Calculated properties

Crystal  Space group  System  Theory  Remark  ω_max(Γ) [cm⁻¹]
Na2TiF6  P-31m, trigonal  -  DFT-PBEsol  without LO-TO splitting  592
CaCo2Si2  I4/mmm, tetragonal  biaxial ε∥ = +1.2%, (001) plane  PET-MAD-S 1.6 (machine-learned potential)  without LO-TO splitting  379
cubic spinel CdIn2O4  -  under uniaxial strain of +1% in the [001] direction  DFT-PBEsol  without LO-TO splitting  579
InAlN2  Pmn21, orthorhombic  -  DFT-r2SCAN  without LO-TO splitting  737